* Fe5Al3 (Cmmm): BEEF-vdW (remark: doubtful) volume of the conventional unit cell (16 atoms) 190.9 Å³
* tetragonal intermetallic Fe₅Rh₄Ir (P4/mmm): r2SCAN volume of the conventional unit cell 134.4 Å³, number of formula units Z 1
* Ti2MnIr (P4/mmm): r2SCAN volume of the conventional unit cell 55.36 Å³, number of atoms in the cell 4, volume per atom 13.84 Å³
* orthorhombic AlAsIn₃Sb₃ (Pmm2): PBEsol+D3 volume of the conventional unit cell 245.3 Å³, number of formula units Z 1
* alpha-cristobalite SiO2 (P41212): PBEsol volume of the conventional unit cell (12 atoms) 177.0 Å³
* tetragonal calcium iron germanide (CaFeGe) (P4/nmm): r2SCAN volume of the conventional unit cell (6 atoms) 120.4 Å³
* rhombohedral vanadium palladium nitride (V₂PdN) (R-3m): LDA volume of the conventional unit cell (hexagonal axes) 133.7 Å³, number of atoms in the cell 12
* 1T-SnSe2 (P-3m1): LDA volume of the conventional unit cell 73.34 Å³, number of formula units Z 1, volume per atom 24.45 Å³
* tetragonal magnesium nickel hydride (MgNiH₄) (I4/mcm): r2SCAN volume of the conventional unit cell 182.2 Å³, number of formula units Z 4
* cubic potassium tantalum niobium oxide (K₂TaNbO₆) (Fm-3m): PBE volume of the conventional unit cell 520.8 Å³, number of atoms in the cell 40
* orthorhombic intermetallic CoPtCu (Imm2): HSE06 volume of the conventional unit cell 80.99 Å³, number of atoms in the cell 6
* triclinic hafnium tantalum oxide (HfTa₉O₂₅) (P-1): r2SCAN volume of the conventional unit cell 850.5 Å³, number of atoms in the cell 70
* tetragonal silver zinc tin sulfide (Ag₂ZnSnS₄) (I-42m): PBEsol volume of the conventional unit cell 355.9 Å³, number of atoms in the cell 16
* cubic cesium potassium arsenide (CsK₂As) (Fm-3m): r2SCAN volume of the conventional unit cell (16 atoms) 567.0 Å³, volume per atom 35.44 Å³
* cubic intermetallic Ca₂PtAu (Fm-3m): HSE06 volume of the conventional unit cell 365.0 Å³, number of atoms in the cell 16
* LaGa2 (P6/mmm): PBEsol volume of the conventional unit cell 69.24 Å³, number of atoms in the cell 3